Computed values

TaPdCu4 (space group F-43m, no. 216) by r²SCAN => electron-phonon coupling constant λ 0.555, electrons' mean free path at 300 K 2.816 nm
hafnon (HfSiO4), aluminum–boron defect pair (Al_Si–B_Si) by r²SCAN (remark: Al_Si–B_Si can rearrange into a lower defect) => transition level above valence band (0/-1) 0.21 eV, transition level above valence band (-1/-2) 0.79 eV
VNbC2 (space group P-6m2, no. 187) by MACE-MPA-0 (machine-learned potential) => formation energy -0.3 eV per atom
La3AgSiS7 (space group P6_3, no. 173), strontium substitutional on silver, in the growth environment that most promotes this defect by r²SCAN with HSE06 band edges => formation energy with Fermi level at valence band top (charge +1) 0.44 eV, formation energy with Fermi level at valence band top (charge 0) 3.17 eV
Tl2PbHgO2 (space group P2_1/m, no. 11) by r²SCAN+rVV10 => energy above hull 48 meV/atom, cohesive energy 3.09 eV/atom, density 9.88 g/cm³, formation energy with spin-orbit coupling -0.632 eV/atom
Cu2HgGeSe2S2 (space group Fmm2, no. 42), electrons in the conduction band by r²SCAN + spin-orbit coupling (remark: The undoped crystal's own electrons and holes change the coefficient by 10 μV/K or more up to 10¹⁸ per cm³ at 600 K and up to 10¹⁹ at 900 K, and the second set's often at heavier doping and lower temperature too. Those values hang on the gap, and on giving electrons and holes the same relaxation time. r2SCAN usually makes a gap too narrow. HSE06 gives these bands a gap of 0.81 eV) => Seebeck coefficient at 300 K (doping 1e+18 per cm³) -191 μV/K, Seebeck coefficient at 300 K (doping 1e+19 per cm³) -70 μV/K, Seebeck coefficient at 300 K (doping 1e+20 per cm³) -51 μV/K
elpasolite Cs2NaHoCl6 by r²SCAN+rVV10 and r²SCAN => strongest Raman line 128 cm-1, mean electronic permittivity 2.71
Mn7AuN2 (space group P4/mmm, no. 123) by r²SCAN => magnetisation 1.54 T, spin polarisation at Fermi level -19 %